First-principles data

r²SCAN run on tetragonal La2Ga2Sn (P4/mbm, No. 127) finished: C_abs/V of a small sphere in water (400–700 nm) = 14 μm²/μm³, C_abs/V of a small sphere in water (700–1350 nm) = 4.5 μm²/μm³
r²SCAN run on tetragonal Zr2NbBi (P4/mmm, No. 123) finished: C_abs/V of a small sphere in water (400–700 nm) = 11 μm²/μm³, C_abs/V of a small sphere in water (700–1350 nm) = 4.2 μm²/μm³
r²SCAN run on Y3Ni2Ru (P4/mmm) finished: C_abs/V of a small sphere in water (400–700 nm) = 21 μm²/μm³, C_abs/V of a small sphere in water (700–1350 nm) = 6.2 μm²/μm³
r²SCAN run on monoclinic Ca3Ga4Al7 (C2/m, No. 12) finished: C_abs/V of a small sphere in water (400–700 nm) = 9.6 μm²/μm³, C_abs/V of a small sphere in water (700–1350 nm) = 3.8 μm²/μm³
r²SCAN run on AgP2 (C2/m) finished: C_abs/V of a small sphere in water (400–700 nm) = 7.1 μm²/μm³, C_abs/V of a small sphere in water (700–1350 nm) = 0.98 μm²/μm³
r²SCAN run on Cu5Sb2 (Ibam) finished: C_abs/V of a small sphere in water (400–700 nm) = 12 μm²/μm³, C_abs/V of a small sphere in water (700–1350 nm) = 5.3 μm²/μm³
r²SCAN run on orthorhombic Tm3Ir3Ga8 (Immm, No. 71) finished: C_abs/V of a small sphere in water (400–700 nm) = 12 μm²/μm³, C_abs/V of a small sphere in water (700–1350 nm) = 5.8 μm²/μm³
r²SCAN run on tetragonal Pd2SbO6 (P42/mnm, No. 136) finished: C_abs/V of a small sphere in water (400–700 nm) = 11 μm²/μm³, C_abs/V of a small sphere in water (700–1350 nm) = 13 μm²/μm³
r²SCAN run on monoclinic Ta2V2C3 (C2/m, No. 12) finished: C_abs/V of a small sphere in water (400–700 nm) = 13 μm²/μm³, C_abs/V of a small sphere in water (700–1350 nm) = 5.3 μm²/μm³
r²SCAN run on tetragonal Mg3NiPd2 (P4/mmm, No. 123) finished: C_abs/V of a small sphere in water (400–700 nm) = 24 μm²/μm³, C_abs/V of a small sphere in water (700–1350 nm) = 4.5 μm²/μm³
r²SCAN run on orthorhombic LaYIrGa (Amm2, No. 38) finished: C_abs/V of a small sphere in water (400–700 nm) = 19 μm²/μm³, C_abs/V of a small sphere in water (700–1350 nm) = 5.6 μm²/μm³
r²SCAN run on orthorhombic YMg4Cu (Pmma, No. 51) finished: C_abs/V of a small sphere in water (400–700 nm) = 18 μm²/μm³, C_abs/V of a small sphere in water (700–1350 nm) = 3.4 μm²/μm³
r²SCAN run on monoclinic Ca2Rh2Sn (C2/c, No. 15) finished: C_abs/V of a small sphere in water (400–700 nm) = 18 μm²/μm³, C_abs/V of a small sphere in water (700–1350 nm) = 5.6 μm²/μm³
r²SCAN run on tetragonal TbNi4As2 (P42/mnm, No. 136) finished: C_abs/V of a small sphere in water (400–700 nm) = 20 μm²/μm³, C_abs/V of a small sphere in water (700–1350 nm) = 6.6 μm²/μm³
r²SCAN+rVV10 run on PtBi3 (P21/m) finished: C_abs/V of a small sphere in water (400–700 nm) = 13 μm²/μm³, C_abs/V of a small sphere in water (700–1350 nm) = 3.7 μm²/μm³
r²SCAN run on orthorhombic CaScPd2Al4 (Amm2, No. 38) finished: C_abs/V of a small sphere in water (400–700 nm) = 19 μm²/μm³, C_abs/V of a small sphere in water (700–1350 nm) = 6.3 μm²/μm³
r²SCAN run on orthorhombic PdPt2Cu2 (Cmmm, No. 65) finished: C_abs/V of a small sphere in water (400–700 nm) = 17 μm²/μm³, C_abs/V of a small sphere in water (700–1350 nm) = 3.0 μm²/μm³
r²SCAN run on tetragonal HfPd9Sn2 (P4/mmm, No. 123) finished: C_abs/V of a small sphere in water (400–700 nm) = 13 μm²/μm³, C_abs/V of a small sphere in water (700–1350 nm) = 3.0 μm²/μm³
r²SCAN run on hexagonal Ta4C2SbP (P-6m2, No. 187) finished: C_abs/V of a small sphere in water (400–700 nm) = 13 μm²/μm³, C_abs/V of a small sphere in water (700–1350 nm) = 4.6 μm²/μm³
r²SCAN run on rhombohedral Sc4Ni2RhGa (R-3m, No. 166) finished: C_abs/V of a small sphere in water (400–700 nm) = 18 μm²/μm³, C_abs/V of a small sphere in water (700–1350 nm) = 9.1 μm²/μm³
r²SCAN run on monoclinic Mg2AgAl2 (C2/m, No. 12) finished: C_abs/V of a small sphere in water (400–700 nm) = 6.6 μm²/μm³, C_abs/V of a small sphere in water (700–1350 nm) = 2.3 μm²/μm³
r²SCAN run on Rh3Ge (I4/mcm) finished: C_abs/V of a small sphere in water (400–700 nm) = 11 μm²/μm³, C_abs/V of a small sphere in water (700–1350 nm) = 3.2 μm²/μm³
r²SCAN run on tetragonal CaRuSn4 (I4/mcm, No. 140) finished: C_abs/V of a small sphere in water (400–700 nm) = 13 μm²/μm³, C_abs/V of a small sphere in water (700–1350 nm) = 4.1 μm²/μm³
r²SCAN run on SrIr3Ga4 (P4/mmm) finished: C_abs/V of a small sphere in water (400–700 nm) = 17 μm²/μm³, C_abs/V of a small sphere in water (700–1350 nm) = 5.8 μm²/μm³
r²SCAN+rVV10 run on orthorhombic Sn3Bi2 (Immm, No. 71) finished: C_abs/V of a small sphere in water (400–700 nm) = 6.2 μm²/μm³, C_abs/V of a small sphere in water (700–1350 nm) = 1.9 μm²/μm³
r²SCAN run on orthorhombic YSc3Ag2 (Pmc21, No. 26) finished: C_abs/V of a small sphere in water (400–700 nm) = 22 μm²/μm³, C_abs/V of a small sphere in water (700–1350 nm) = 6.0 μm²/μm³
r²SCAN+rVV10 run on orthorhombic Sr2PtAs3 (Fmmm, No. 69) finished: C_abs/V of a small sphere in water (400–700 nm) = 11 μm²/μm³, C_abs/V of a small sphere in water (700–1350 nm) = 6.6 μm²/μm³
r²SCAN run on orthorhombic Ca2Co2Rh2IrB4 (Fmmm, No. 69) finished: C_abs/V of a small sphere in water (400–700 nm) = 18 μm²/μm³, C_abs/V of a small sphere in water (700–1350 nm) = 5.4 μm²/μm³
r²SCAN run on orthorhombic Ta2Ru3Pt3 (Pmmm, No. 47) finished: C_abs/V of a small sphere in water (400–700 nm) = 6.6 μm²/μm³, C_abs/V of a small sphere in water (700–1350 nm) = 3.3 μm²/μm³
r²SCAN run on D019 lanthanum trialuminide finished: C_abs/V of a small sphere in water (400–700 nm) = 13 μm²/μm³, C_abs/V of a small sphere in water (700–1350 nm) = 3.7 μm²/μm³
r²SCAN run on tetragonal Ti3Rh2Cu (P4/mmm, No. 123) finished: C_abs/V of a small sphere in water (400–700 nm) = 14 μm²/μm³, C_abs/V of a small sphere in water (700–1350 nm) = 5.2 μm²/μm³
r²SCAN run on trigonal TaV3Ga2C2 (P3m1, No. 156) finished: C_abs/V of a small sphere in water (400–700 nm) = 11 μm²/μm³, C_abs/V of a small sphere in water (700–1350 nm) = 5.5 μm²/μm³